formula & symmetry & system & functional & remark & result \\
\hline
ZrPbO$_{4}$ & I$\bar{4}$m2, #119 & - & r2SCAN & doubtful & direction-averaged hole mass m$_{h}$ (harmonic mean) 4.051 m₀ \\
La2RuSi & R3m & neutral B interstitial, 28-atom cell, from the pure elements & PBEsol & - & formation energy E$_{f}$ 0.39 eV \\
La$_{2}$Ni$_{2}$Te$_{5}$ & C2/m, #12 & - & r²SCAN+rVV10 & - & theoretical band gap E$_{g}$ 0.00 eV \\
hexagonal TaB$_{2}$(0001)/tetragonal AlGaAs$_{2}$(112) [zincblende (110)] stack & - & - & r²SCAN+rVV10 & - & minimum atom–atom distance between film and substrate 2.53 Å; interface dipole potential 0.69 eV \\
ZrTe$_{4}$ & P4/mcc, #124 & - & r²SCAN+rVV10 & - & Fermi-level DOS including spin-orbit effects 0.27 per eV per atom \\
indium gallium zinc oxide & R3m, #160 & -3% [11$\bar{2}$0] uniaxial strain & PBEsol & - & strain energy E$_{s}$ 5.436 meV atom⁻¹; uniaxial stress σ (positive in tension) -5.016 GPa \\
Ba2Pd4AgSb3 & P-4m2 & - & r2SCAN & - & D(E$_{F}$) 0.47 per eV per atom \\
amorphous Ge21S65Te14 & - & - & r²SCAN+rVV10 & a learned potential made the glass; this method failed its lab check; its conductivities tend to be low & Allen-Feldman thermal conductivity at 100 K 0.132 W/m·K; Allen-Feldman thermal conductivity at 150 K 0.146 W/m·K; Allen-Feldman thermal conductivity at 200 K 0.153 W/m·K; Allen-Feldman thermal conductivity at 250 K 0.157 W/m·K; Allen-Feldman thermal conductivity at 400 K 0.162 W/m·K; Allen-Feldman thermal conductivity at 500 K 0.163 W/m·K \\